DFT results

compound  theory  interface energy per unit area [J m⁻²]
Zr5Ge3/GaN (000-1) contact  r2SCAN meta-GGA  0.95
NiSb/6H-SiC (0001) contact  r2SCAN meta-GGA  1.53
Pt2Te3/AlGaN2 (000-1) contact  r2SCAN meta-GGA  2.43
TiP on H-terminated diamond(111)  r2SCAN meta-GGA  1.36